Calculated properties

Calculations on Li2Al2SeSCl4 (space group C2) with a learned potential, harmonic, at constant volume, on a structure that the potential relaxed and DFT didn't yield a constant-volume heat capacity CV at 298 K (MLIP, harmonic approximation) of 217 J/(mol K).
Calculations on AlB2-type zirconium diboride (ZrB2) (under an applied pressure of 2.5 GPa) with GGA-PBEsol yield a third-law entropy at 298.15 K of 34.68 J/(mol K). Experimentally, ZrB2 (P6/mmm) at ambient pressure has a standard entropy of 35.9 J/(mol K) (298 K).
With GGA-PBEsol, we obtain for B2 TiRu (space group Pm-3m) (under an applied pressure of 9 GPa) an average linear CTE at room temperature of 5.303 ppm/°C, a mean Gruneisen parameter ⟨γ⟩ (300 K) of 1.573, a heat capacity at constant pressure (300 K) of 45.52 J/(mol K) and a third-law entropy at 298.15 K of 49.72 J/(mol K).
Calculations on La6AlInN2 (space group Fm-3m) with GGA-PBEsol yield an average linear CTE at room temperature of 7.753 ppm/°C, a mean Gruneisen parameter ⟨γ⟩ (300 K) of 1.075, a heat capacity at constant pressure (300 K) of 242.1 J/(mol K) and a third-law entropy at 298.15 K of 400.6 J/(mol K).